DFT results

| crystal | space group | theory | elastic constant C44 [GPa] | elastic constant C55 [GPa] | elastic constant C66 [GPa] | elastic constant C14 [GPa] | elastic constant C15 [GPa] | elastic constant C16 [GPa] |
|---|---|---|---|---|---|---|---|---|
| C₁₆H₁₅NO₂ | #2 | r2SCAN+rVV10 | 4.0 | 2.5 | 6.4 | 1.5 | 0.7 | 1.6 |